DFT results

Calculations on BePtS2 (No. 131) (carriers: both) with PBEsol, with HSE06's band energies yield a mobility of electrons along the most favourable axis, calculated with full matrix elements of 970 cm²/(V s), an electron mobility perpendicular to the c axis in a tetragonal, trigonal or hexagonal crystal of 570 cm²/(V s), an electron mobility along the c axis of a tetragonal, trigonal or hexagonal crystal of 970 cm²/(V s), an electron weighted mobility μ_w (mobility × DOS mass^(3/2)) of 550 cm²/(V s), a τ_m (electrons) of 130 fs and a magnitude of the Seebeck coefficient at an electron concentration of 10¹⁸ cm⁻³ in that model of 410 μV K⁻¹.
Calculations on rutile GeO2 (carriers: electrons) with PBEsol, with HSE06's band energies yield a mobility of electrons along the most favourable axis, calculated with full matrix elements of 510 cm²/(V s), an electron mobility perpendicular to the c axis in a tetragonal, trigonal or hexagonal crystal of 360 cm²/(V s), an electron mobility along the c axis of a tetragonal, trigonal or hexagonal crystal of 510 cm²/(V s), an electron weighted mobility μ_w (mobility × DOS mass^(3/2)) of 60 cm²/(V s), a τ_m (electrons) of 65 fs and a magnitude of the Seebeck coefficient at an electron concentration of 10¹⁸ cm⁻³ in that model of 280 μV K⁻¹.